DFT results

cubic Mn₄La₃BaO₁₂ (Im-3m, #229) by r2SCAN+U → unscreened Drude plasma frequency ħω_p 3.35 eV, first (lowest) plasmon energy 12.36 eV, opaque-surface solar absorptance α_sol 69 %, visible transmittance T_vis at a film thickness of 10 nm 79 %, mean imaginary part of the interband dielectric function from 800 to 2500 nm 3.2
tetragonal RhYSb₂ (P4/nmm, #129) by r2SCAN → unscreened Drude plasma frequency ħω_p 4.40 eV, lowest unscreened intraband plasma energy over electric-field directions 2.99 eV, first (lowest) plasmon energy 15.98 eV, plasmonic FOM (−Re ε/Im ε) at 633 nm 0.60, opaque-surface solar absorptance α_sol 37 %, visible transmittance T_vis at a film thickness of 10 nm 36 %
tetragonal GaIn₄Mg₃ (I4/mmm, #139) by r2SCAN → unscreened Drude plasma frequency ħω_p 7.70 eV, lowest unscreened intraband plasma energy over electric-field directions 6.37 eV, first (lowest) plasmon energy 11.70 eV, plasmonic FOM (−Re ε/Im ε) at 633 nm 2.0, opaque-surface solar absorptance α_sol 12 %, visible transmittance T_vis at a film thickness of 10 nm 14 %
Zr2ZnAl (I4/mmm) by r2SCAN → unscreened Drude plasma frequency ħω_p 4.14 eV, lowest unscreened intraband plasma energy over electric-field directions 2.77 eV, first (lowest) plasmon energy 15.80 eV, plasmonic FOM (−Re ε/Im ε) at 633 nm 0.03, opaque-surface solar absorptance α_sol 43 %, visible transmittance T_vis at a film thickness of 10 nm 29 %
orthorhombic Bi₂Sc₃Sb (Immm, #71) by r2SCAN+rVV10 → unscreened Drude plasma frequency ħω_p 2.61 eV, first (lowest) plasmon energy 15.47 eV, opaque-surface solar absorptance α_sol 54 %, visible transmittance T_vis at a film thickness of 10 nm 26 %, bandwidth of hyperbolic dispersion 0.00 eV, mean imaginary part of the interband dielectric function from 800 to 2500 nm 12
orthorhombic Rh₃TiMg₂ (Cmmm, #65) by r2SCAN → unscreened Drude plasma frequency ħω_p 4.47 eV, lowest unscreened intraband plasma energy over electric-field directions 4.38 eV, first (lowest) plasmon energy 14.44 eV, opaque-surface solar absorptance α_sol 42 %, visible transmittance T_vis at a film thickness of 10 nm 26 %, bandwidth of hyperbolic dispersion 0.00 eV
monoclinic TiHfSc₂P₄ (P2/m, #10) by r2SCAN → unscreened Drude plasma frequency ħω_p 4.60 eV, lowest unscreened intraband plasma energy over electric-field directions 4.38 eV, first (lowest) plasmon energy 18.71 eV, opaque-surface solar absorptance α_sol 53 %, visible transmittance T_vis at a film thickness of 10 nm 37 %, bandwidth of hyperbolic dispersion 0.00 eV
tetragonal Mn₃V₂Ti (P4/mmm, #123) by r2SCAN → unscreened Drude plasma frequency ħω_p 4.20 eV, lowest unscreened intraband plasma energy over electric-field directions 3.97 eV, first (lowest) plasmon energy 9.93 eV, opaque-surface solar absorptance α_sol 44 %, visible transmittance T_vis at a film thickness of 10 nm 25 %, bandwidth of hyperbolic dispersion 0.00 eV
monoclinic Pd₂RuLa₄ (C2/m, #12) by r2SCAN → unscreened Drude plasma frequency ħω_p 3.03 eV, lowest unscreened intraband plasma energy over electric-field directions 2.79 eV, first (lowest) plasmon energy 10.26 eV, plasmonic FOM (−Re ε/Im ε) at 633 nm 0.10, opaque-surface solar absorptance α_sol 43 %, visible transmittance T_vis at a film thickness of 10 nm 27 %
orthorhombic GaAu₂Pd₃ (Cmmm, #65) by r2SCAN → unscreened Drude plasma frequency ħω_p 5.17 eV, lowest unscreened intraband plasma energy over electric-field directions 4.10 eV, plasmonic FOM (−Re ε/Im ε) at 633 nm 0.40, opaque-surface solar absorptance α_sol 34 %, visible transmittance T_vis at a film thickness of 10 nm 28 %, bandwidth of hyperbolic dispersion 0.00 eV
monoclinic CuNiY₂ (P2₁/m, #11) by r2SCAN → unscreened Drude plasma frequency ħω_p 3.83 eV, lowest unscreened intraband plasma energy over electric-field directions 2.96 eV, first (lowest) plasmon energy 6.41 eV, plasmonic FOM (−Re ε/Im ε) at 633 nm 0.25, opaque-surface solar absorptance α_sol 39 %, visible transmittance T_vis at a film thickness of 10 nm 29 %
full-Heusler MnRh₂Sb (Fm-3m, #225) by r2SCAN → unscreened Drude plasma frequency ħω_p 5.48 eV, first (lowest) plasmon energy 17.94 eV, opaque-surface solar absorptance α_sol 50 %, visible transmittance T_vis at a film thickness of 10 nm 34 %, mean imaginary part of the interband dielectric function from 800 to 2500 nm 8.0
Hf2Cu2Ga3 (Cmcm) by r2SCAN → unscreened Drude plasma frequency ħω_p 3.10 eV, lowest unscreened intraband plasma energy over electric-field directions 2.49 eV, first (lowest) plasmon energy 15.29 eV, opaque-surface solar absorptance α_sol 45 %, visible transmittance T_vis at a film thickness of 10 nm 23 %, bandwidth of hyperbolic dispersion 0.00 eV
orthorhombic Hf₅Ge₂Si₂ (Cmce, #64) by r2SCAN → unscreened Drude plasma frequency ħω_p 2.78 eV, lowest unscreened intraband plasma energy over electric-field directions 2.60 eV, first (lowest) plasmon energy 18.57 eV, opaque-surface solar absorptance α_sol 48 %, visible transmittance T_vis at a film thickness of 10 nm 28 %, bandwidth of hyperbolic dispersion 0.00 eV
tetragonal Ga₄CuRh₅ (P4/mmm, #123) by r2SCAN → unscreened Drude plasma frequency ħω_p 4.26 eV, lowest unscreened intraband plasma energy over electric-field directions 3.67 eV, first (lowest) plasmon energy 19.53 eV, opaque-surface solar absorptance α_sol 44 %, visible transmittance T_vis at a film thickness of 10 nm 26 %, bandwidth of hyperbolic dispersion 0.00 eV
Hf5Co4 (C2/m) by r2SCAN → unscreened Drude plasma frequency ħω_p 3.11 eV, lowest unscreened intraband plasma energy over electric-field directions 2.63 eV, first (lowest) plasmon energy 16.99 eV, plasmonic FOM (−Re ε/Im ε) at 633 nm 0.00, opaque-surface solar absorptance α_sol 40 %, visible transmittance T_vis at a film thickness of 10 nm 18 %